Task: estimate the r2SCAN result for Ag3ScGa2Se6 (silver scandium gallium selenide) [I-4, no. 82].
Answer: cell volume (48 atoms) 1238 Å³

Task: estimate the PBEsol result for ordered Mg0.25Hg0.75Te [Pm, no. 6].
Answer: cell volume (8 atoms) 274.6 Å³

Q: What does SevenNet-l3i5 (machine-learned potential) give for Ti2NbCP2 [P3m1, no. 156]?
A: The cell volume is 82.70 Å³ and the number of formula units Z is 1.

Task: estimate the PBEsol result for HfSiO4 [Cmc21, no. 36].
Answer: cell volume (Z = 4) 552.6 Å³

Task: estimate the r²SCAN+rVV10 result for ordered Sn0.1Si0.9 [I-4, no. 82].
Answer: cell volume (20 atoms) 424.6 Å³

Q: What does PET-OMAD-S (machine-learned potential) give for RbAlPH [P63mc, no. 186]?
A: The cell volume is 170.0 Å³ and the number of formula units Z is 2.

Task: estimate the r2SCAN result for NaLiH2 (sodium lithium hydride) [P4/mmm, no. 123].
Answer: cell volume 45.18 Å³ and number of formula units Z 1

Task: estimate the PBEsol result for intermetallic ErAu2In [Fm-3m, no. 225].
Answer: cell volume 326.6 Å³, number of formula units Z 4 and volume per atom 20.42 Å³

Q: What does LDA give for C4F6 [R-3m, no. 166]?
A: The cell volume (hexagonal axes, Z = 3) is 362.4 Å³ and the volume per atom is 12.08 Å³.

Q: What does PBEsol give for intermetallic AgAl [R-3m, no. 166]?
A: The cell volume (hexagonal axes) is 97.25 Å³, the number of formula units Z is 3 and the volume per atom is 16.21 Å³.

Task: estimate the PBEsol+D3 result for defect chalcopyrite HgIn2Se4.
Answer: cell volume (14 atoms) 381.9 Å³

Task: estimate the PBEsol result for Mo7Rh6 [R-3m].
Answer: cell volume (hexagonal axes) 575.7 Å³ and number of formula units Z 3

Q: What does PBEsol give for BaSO4 [Pnma, no. 62]?
A: The cell volume (24 atoms) is 341.9 Å³.

Q: What does r2SCAN give for CsRb2CeCl6 (cesium rubidium cerium chloride) [R3, no. 146]?
A: The cell volume (hexagonal axes, Z = 3) is 1194 Å³.

Task: estimate the MACE-MPA-0 (machine-learned potential) result for Sn3SiO8 [P3m1].
Answer: cell volume (12 atoms) 312.8 Å³

Q: What does TM give for Al4PAs2Sb [I-4, no. 82]?
A: The cell volume is 374.7 Å³, the number of formula units Z is 2 and the volume per atom is 23.42 Å³.

Task: estimate the PBEsol result for Ga2NP [P3m1, no. 156].
Answer: cell volume 62.07 Å³ and number of formula units Z 1

Task: estimate the r2SCAN result for InGa3Al2N6 (indium gallium aluminum nitride) [P-4m2, no. 115].
Answer: cell volume (Z = 1) 140.4 Å³ and volume per atom 11.70 Å³

Task: estimate the r²SCAN+rVV10 result for KNbS2 [P63/mmc].
Answer: cell volume (Z = 2) 159.4 Å³ and volume per atom 19.92 Å³

Task: estimate the r²SCAN+D3(BJ) result for TiSHI [R3m].
Answer: cell volume (hexagonal axes, 12 atoms) 207.6 Å³

Task: estimate the r2SCAN result for bcc Sn [Im-3m, no. 229].
Answer: cell volume 53.56 Å³, number of atoms in the cell 2 and volume per atom 26.78 Å³

Q: What does PBEsol give for CuRhSe2 (copper rhodium selenide) [R-3m, no. 166]?
A: The cell volume (hexagonal axes) is 198.6 Å³, the number of formula units Z is 3 and the volume per atom is 16.55 Å³.

Q: What does HSE06 give for Cs2TeCl4I2 [I4/m, no. 87]?
A: The cell volume is 702.5 Å³ and the number of atoms in the cell is 18.

Task: estimate the r2SCAN result for Na2CdSnCl6 [R3].
Answer: cell volume (hexagonal axes, Z = 3) 784.1 Å³

Task: estimate the PBEsol result for Co2Pd2GeSi [P4mm, no. 99].
Answer: cell volume 80.58 Å³, number of formula units Z 1 and volume per atom 13.43 Å³

Task: estimate the r²SCANh result for MgCd3S4 (magnesium cadmium sulfide) [P-43m, no. 215].
Answer: cell volume 196.6 Å³ and number of formula units Z 1

Q: What does r2SCAN give for ZrPd2Zn [Pmmn]?
A: The cell volume (Z = 2) is 128.7 Å³ and the volume per atom is 16.09 Å³.

Task: estimate the PBEsol result for InAl2NAs2 [Imm2].
Answer: cell volume 235.0 Å³, number of formula units Z 2 and volume per atom 19.58 Å³

Task: estimate the r2SCAN result for Ti3Ir3Al2 [P4/mmm].
Answer: cell volume 240.5 Å³ and number of atoms in the cell 16

Task: estimate the r2SCAN result for TiAl [P2/m].
Answer: cell volume (6 atoms) 96.77 Å³ and volume per atom 16.13 Å³

Q: What does HSEsol give for Ruddlesden-Popper Sr2TiO4 [I4/mmm]?
A: The cell volume (14 atoms) is 184.2 Å³.

Task: estimate the PBEsol result for SnSe (tin selenide) [P63/mmc, no. 194].
Answer: cell volume 106.1 Å³ and number of formula units Z 2